DFT results

Formula & Space group & System & Functional & Remark & Result \\
\hline
film of Pt$_{3}$In on indium arsenide (110) & - & - & r²SCAN & - & interfacial energy γ 0.53 J/m^2 \\
Y$_{3}$GaO$_{6}$ & Cmc2$_{1}$ & - & the study of doping limits (r2SCAN, against HSE06's band edges) & - & n-type doping limit (E$_{CBM}$ − E$_{F}$) 0.86 eV \\
Rb$_{2}$Au(HF$_{2}$)F$_{4}$ & I4/mmm & - & r²SCAN & - & valence-band separation E$_{v1}$ − E$_{v2}$ 0.46 eV \\
PbMoF$_{5}$ & C2/c & - & HSE & - & calculated smallest direct band-gap energy E$_{g}$,dir 3.79 eV \\
YHfIr & Pnma & - & r²SCAN & - & calculated electronic band gap 0.00 eV \\
FrFe$_{2}$S$_{3}$ & Cmcm & - & r2SCAN+rVV10 & - & average electron effective mass 18.00 m₀ \\
Pd$_{2}$AlSn$_{4}$ & R$\bar{3}$m & - & r²SCAN & metallic, and in good metals electrons carry most of the heat & Pugh ratio (K/G) 3.02; longitudinal wave speed c$_{L}$ 4.00 km/s; transverse acoustic velocity 1.92 km/s; average sound velocity 2.15 km/s; θ$_{Debye}$ 229 K; minimum lattice thermal conductivity 0.56 W/(m K) \\
Ta$_{5}$Ga$_{2}$Sn & Fmmm & - & r²SCAN & - & lightness in the CIE L*a*b* color space 76; CIELAB a* (+ red, − green) 1; b* (CIELAB color) 2; metric chroma C*$_{ab}$ 2 \\
MnThI$_{6}$ & P$\bar{3}$1m & - & r2SCAN+U+rVV10 & - & energy above the convex hull 42 meV atom⁻¹; calculated density 5.15 g/cm3; SOC-corrected formation energy -1.138 eV per atom \\
Tl$_{2}$PbHgCl$_{4}$ & C2/m & - & r2SCAN+rVV10 & - & enthalpy of formation -1.11 eV per atom \\
VTiCN & R3m & at 7.5 GPa & HSE & - & min. optical phonon freq. at Γ (imag. as negative) 208.1 cm-1 \\
alpha-quartz GeO2 & P3121 & Si on Ge's site next to a vacancy of Ge & PBE0 & Si_Ge–v_Ge(0) has rearranged away from the named sites; the host may rearrange around Si_Ge–v_Ge(0); the host may rearrange around Si_Ge–v_Ge(-2); Si_Ge–v_Ge can rearrange into a lower defect & (0/-2) charge transition level above the VBM 4.16 eV \\
U$_{3}$Fe$_{4}$Ge$_{4}$ & Immm & - & r²SCAN & - & product of resistivity and electron mean free path along the least favourable axis 28.4 ×10⁻¹⁶ Ω m²; transport spin polarization P$_{t}$ 35 % \\
In2GeF4 & I4/mmm & - & r2SCAN+rVV10 & - & Θ$_{D}$ (elastic) 243.7 K \\
Zr2IrPd & P21/m & - & r²SCAN & - & closest Zr–Ir contact distance 2.74 angstrom; closest Zr–Pd contact distance 2.78 angstrom \\
W$_{2}$CoB$_{2}$ & P4/mbm & - & GGA-PBEsol & - & calculated density 14.61 g/cm3; ⟨d$_{NN}$⟩ 2.103 angstrom; lattice parameter a 5.632 angstrom; lattice parameter c 3.212 angstrom; average Co-site bond length (4 nearest neighbors) 2.264 angstrom \\
Ce3Pa2PuN6 & C2/m & - & r²SCAN & - & Ce 5d projected DOS at the Fermi level (states/eV per Ce atom) 0.39; Ce 4f projected DOS at the Fermi level (states/eV per Ce atom) 0.99; Pa 6d projected DOS at the Fermi level (states/eV per Pa atom) 0.17; Pa 5f projected DOS at the Fermi level (states/eV per Pa atom) 0.61; Pu 6d projected DOS at the Fermi level (states/eV per Pu atom) 0.29; Pu 5f projected DOS at the Fermi level (states/eV per Pu atom) 0.91 \\
ScCo$_{2}$In & Pmma & - & r²SCAN & - & principal component of the electric field gradient at the scandium site 2.69 ×10²¹ V/m²; η$_{Q}$(Sc) 0.49; absolute value of the nuclear quadrupole coupling constant of scandium 14.3 MHz; max. NQR freq. (Sc) 2.99 MHz; principal component of the electric field gradient at the indium site 5.03 ×10²¹ V/m²; η$_{Q}$(In) 0.93 \\
Y$_{3}$PtAl$_{3}$ & C2/m & - & r²SCAN & - & product of resistivity and electron mean free path along the least favourable axis 56.2 ×10⁻¹⁶ Ω m² \\
Mg$_{4}$Ag$_{15}$Ga & P4/mmm & - & r²SCAN & - & product of resistivity and electron mean free path along the least favourable axis 10.7 ×10⁻¹⁶ Ω m² \\
InVO$_{2}$ & R$\bar{3}$m & - & r²SCAN & - & enthalpy of formation -1.99 eV per atom \\
Cu$_{3}$Au$_{3}$Ta$_{2}$Se$_{8}$ & C222 & - & r2SCAN's bands fitted to HSE06's (with spin-orbit coupling) & - & E$_{CBM}$ − E$_{VBM}$ of the bands used (HSE06+SOC) 1.72 eV \\
O$_{6}$PtSbSr$_{2}$ & C2/m, monoclinic & T = 300 K & r²SCAN & - & lattice contribution to the thermal conductivity parallel to a 4.3 W/(m K); κ$_{L}$ along b 5.3 W/(m K); lattice thermal conductivity κ$_{l}$ in the c direction 6.6 W/(m K) \\
Hf$_{2}$ZrO & Pnna & - & r²SCAN & - & product of resistivity and electron mean free path along the least favourable axis 47.2 ×10⁻¹⁶ Ω m² \\